{"formula": "Sc4C2As", "sg": "Cmcm, no. 63", "xc": "r2SCAN", "electron count per formula unit in the interstitial region": 0.09}